Computed values

crystal	space group	case	method	remark	result	expt.
Ta3Mn2Fe	P4/mmm	on the lattice of V3Mn2Fe	DFT-r2SCAN	without LO-TO splitting	top optical phonon 308 cm-1	-
MoSi2-type Ti$_2$Pd	-	(110)-plane biaxial strain: +0.75%	DFT-r2SCAN	without LO-TO splitting	top optical phonon 315 cm-1	-
Pt$_3$Al$_5$Si	C2/c, monoclinic	-	DFT-r2SCAN	-	wavelength (dip in reflectance) 410 nm; reflectance (dip in reflectance) 22 %	-
F-43m InP(110) on F-43m ZnTe(110)	-	-	DFT-HSE06	this method missed its lab check	conduction offset (film less substrate) -1.06 eV	-
Co3NiCu2	P-6m2	-	PET-OMat-S (machine-learned potential)	-	shear modulus (Hill average) 74.62 GPa; Young's modulus (Hill average) 195.8 GPa; elastic constant C11 295.0 GPa; elastic constant C12 139.4 GPa; elastic constant C13 94.64 GPa; elastic constant C33 317.4 GPa	-
CrTi$_2$Se$_4$	C2/m, monoclinic	-	DFT-r2SCAN	-	field gradient Vzz (Cr) -2.59 ×10²¹ V/m²; field gradient's asymmetry (Cr) 0.35; quadrupole coupling size (Cr) 9.40 MHz; highest NQR line (Cr) 4.80 MHz; field gradient Vzz (Ti) 1.72 ×10²¹ V/m²; field gradient's asymmetry (Ti) 0.39	-
Tl3Ba2US6	C2/m	-	r²SCAN+rVV10	-	electrons per atom (filled shells, Tl 6s) 1.9; band centre from the valence band top (filled shells, Tl 6s) -4.16 eV; electrons per atom (filled shells, Tl 6p) 0.9; electrons per atom (filled shells, Ba 5p) 6.0; band centre from the valence band top (filled shells, Ba 5p) -12.37 eV; electrons per atom (filled shells, U 6d) 2.7	-
Cs$_2$PoI$_6$	Fm$\bar{3}$m, cubic	(110)-oriented surface, outermost layer half a plane of I, subsurface Cs$_2$PoI$_2$, from the bulk band edges	DFT-HSE06	-	surface ionization energy 6.66 eV	-
Ge$_3$Sb$_2$SeTe$_5$	Cm, monoclinic	neutral Te vacancy (VTe) (site 5 of 5), 33-site supercell, all Δμ = 0 relative to the elemental phases	MACE-MPA-0 (machine-learned potential)	doubtful: it includes the strain energy of another functional's geometry	defect formation energy 1.08 eV	-
Li$_2$ZnGe	F$\bar{4}$3m, cubic	-	DFT-r2SCAN	-	nearest neighbours (Li–Ge) 2.64 Å; nearest neighbours (Li–Li) 2.64 Å; nearest neighbours (Li–Zn) 2.64 Å	-
CrF$_3$	R$\bar{3}$c, rhombohedral	-	LAK	-	spin moment of Cr 2.41 μB	ordered moment = 3 μB (for Cr, 4.2 K)
Ba$_2$PuPoO$_6$	C2/m, monoclinic	-	DFT-r2SCAN	-	sizes of spin moments (with spin-orbit coupling, Pu) 3.37 μB; net spin moment (with spin-orbit coupling) 3.82 μB per formula unit	-